Simulation summary

Ga$_3$LaCaS$_7$ (space group Cmm2, #35), element: S by the Bethe-Salpeter equation for an X-ray absorption spectrum (on r2SCAN's bands) (remark: at one of S's 6 sites) -> BSE absorption cross-section at the first S K-edge peak 0.21 Mb
AgAlSeS (space group Cc) by the Bethe-Salpeter equation for an X-ray absorption spectrum (on r2SCAN's bands) -> BSE absorption cross-section at the first S K-edge peak 0.30 Mb